Computed values

BaCu2S4 (space group P42/mnm, tetragonal)
functional: r2SCAN
cell volume V: 307.9 Å³
number of formula units Z: 2

Ga2MnNi3V2 (space group Pn-3m, cubic)
functional: PBEsol
cell volume: 186.5 Å³
number of formula units Z: 2